{"compound": "WGeSi", "space_group": "P-62m", "method": "PBEsol", "unit cell volume [Å³]": 135.6, "number of formula units Z": 3}
{"compound": "CrMgY2O6", "space_group": "P-1, #2", "method": "r2SCAN+U", "unit cell volume (Z = 1) [Å³]": 110.0, "volume per atom [Å³]": 11.00}
{"compound": "ZnSe", "space_group": "I4/m, #87", "method": "PBEsol", "unit cell volume (16 atoms) [Å³]": 428.4, "volume per atom [Å³]": 26.77}
{"compound": "α-B6O", "method": "LDA", "unit cell volume (hexagonal axes) [Å³]": 298.2, "number of formula units Z": 6, "volume per atom [Å³]": 7.100}
{"compound": "GeSiO4", "space_group": "Cmmm, #65", "method": "r²SCAN", "unit cell volume [Å³]": 102.3, "number of formula units Z": 2}
{"compound": "ScInSb2Te6", "space_group": "Imm2", "method": "PBEsol", "unit cell volume (20 atoms) [Å³]": 605.5}
{"compound": "Ag2FeIO6", "space_group": "P21/c", "method": "r²SCAN", "unit cell volume (Z = 2) [Å³]": 230.0}
{"compound": "BaCuOH", "space_group": "P4/nmm, #129", "method": "MACE-MPA-0 (machine-learned potential)", "unit cell volume [Å³]": 119.0, "number of formula units Z": 2, "volume per atom [Å³]": 14.88}